r2SCAN run on AgZnSe₂O₈ (C2/m) finished: electron occupation of the 2p subshell per oxygen atom = 4.9, barycentre of the filled part of the O 2p band referenced to the valence band edge E_v = -3.10 eV
r2SCAN run on RhSrN (P4₂/mmc) finished: spectral reflectance R(λ) at 450 nm = 44 %, spectral reflectance R(λ) at 550 nm = 36 %, spectral reflectance R(λ) at 633 nm = 51 %, spectral reflectance R(λ) at 650 nm = 52 %
r2SCAN+U run on VNaRb₂OF₅ (I4mm) finished: EFG V_zz (Rb) = 0.54 ×10²¹ V/m², η_Q(Rb) = 0.47, magnitude of C_Q(Rb) = 1.76 MHz, highest-frequency Rb NQR line = 0.911 MHz, EFG V_zz (Na) = -0.16 ×10²¹ V/m², η_Q(Na) = 0.00
PBEsol run on Al₂Nb (Cmmm) finished: atomic volume = 16 Å³/atom
r2SCAN + spin-orbit coupling run on PaOBr₃ (C2/m), valence-band holes finished: absolute Seebeck coefficient S(T = 300 K) at doping level N = 1e+18 cm⁻³ = 626 μV K⁻¹, absolute Seebeck coefficient S(T = 300 K) at doping level N = 1e+19 cm⁻³ = 429 μV K⁻¹, absolute Seebeck coefficient S(T = 300 K) at doping level N = 1e+20 cm⁻³ = 235 μV K⁻¹, absolute Seebeck coefficient S(T = 300 K) at doping level N = 1e+21 cm⁻³ = 64 μV K⁻¹
r2SCAN run on Zr₂LaAg₃ (P4/mmm) finished: theoretical band gap = 0.0 eV
r2SCAN+rVV10 with HSE06 band edges run on CuGaS₂ (110) [I4̄2d] on GeTe (112̄0) [R3m] finished: E_c(CuGaS₂) - E_c(GeTe) = 0.63 eV
r2SCAN run on SnSi₃ (Cmcm), (100) biaxial strain, ε = -1.5% finished: atomic volume = 23 Å³/atom
evGW0@PBEsol run on AuLaOS (Cmme) finished: theoretical direct band gap = 1.493 eV
r2SCAN run on MgCaPH (R3̄m), (112̄0) biaxial strain, ε = -1% finished: atomic volume = 18 Å³/atom
r2SCAN run on AlMn₆Ti₄Ge (P3̄m1) finished: total density of states (TDOS) at E_F = 0.85 per eV per atom
r2SCAN+U run on Al2CrF9 (P-3m1) finished: magnetic moment = 0.0 Bohr magnetons per atom